According to r²SCAN+SOC, holes in Ag2HgSnS4 in Pmn21 (remark: The undoped crystal's own electrons and holes change the coefficient by 10 μV/K or more up to 10¹⁹ per cm³ at 600 K and up to 10¹⁹ at 900 K, and the second set's often at heavier doping and lower temperature too. Those values, of which some even have their sign reversed, hang on the gap, and on giving electrons and holes the same relaxation time. r2SCAN usually makes a gap too narrow. HSE06 gives these bands a gap of 1.04 eV) has a highest power factor over relaxation time (with a coefficient of at least 100 microvolt per K, 300 K) of 4.5 ×10¹⁰ W/(m K² s).
At the r²SCAN level, YRu2P2 in I4/mmm shows a plasma energy of 4.3 eV, a root mean square Fermi speed of 0.54 ×10⁶ m/s, a states of both spins at Fermi level of 0.38 per eV per atom, an electron phonon coupling lambda of 0.40, a transport electron phonon coupling of 0.36 and a phonon energy below which half of the transport coupling lies of 19 meV.
At the r²SCAN level, β-ThSiO₄ shows a magnetic moment of 0.00 μB per atom.
According to r²SCAN, RbRuAsO6 in P312 has a volume of 15.3 Å³ per atom.